Computed values

Formula, Space group, Theory, Calculated least direct gap with spin-orbit coupling [eV]
AgCd2PaO6, C2/m, DFT-r2SCAN, 1.48
monoclinic LuScO₂I₂, C2/m, r²SCAN+rVV10, 2.71
YbAl2S4, Cccm, DFT-r2SCAN, 0.58
Ag2TeI8, C2/m, r²SCAN+rVV10, 0.71
monoclinic HgGe₄I₈, C2/m, r²SCAN+rVV10, 1.91
trigonal GeSb₄Se₇, P-3m1, r²SCAN+rVV10, 0.13
trigonal HgAlSeBr, P3m1, r²SCAN+rVV10, 2.51
triclinic Ba₃Te₄O₁₁, P-1, DFT-r2SCAN, 3.69